First-principles data

According to r²SCAN, Mg<sub>2</sub>AlAsN<sub>4</sub>(2-30) (space group P1) (remark: may be polar) has a surface energy of 1.73 J/m².

According to BEEF-vdW, HfTi2Pt4Sb4 (space group I-42m) (remark: doubtful: it includes the strain energy of another functional's geometry) has a formation energy of -0.70 eV per atom.

According to r2SCAN with HSE06 band edges, S on Zn's site in HgZn2S3 (space group Fdd2) (site 8a at 0 0 1.0, in the growth that favours it most) has a formation energy with Fermi level in mid gap of 2.02 eV.

According to r2SCAN+rVV10 shifted to the HSE06 gap, C<sub>14</sub>H<sub>18</sub>O<sub>3</sub> (space group P1) has an onset of direct absorption at 1 per μm of 5.39 eV, a computed onset above band gap of 0.00 eV, an onset of direct absorption at 10 per μm of 5.55 eV, a direct absorption at 589 nm of 0.00 per μm and an efficiency of an ideal solar cell 0.5 μm thick by direct absorption of 0.0 %.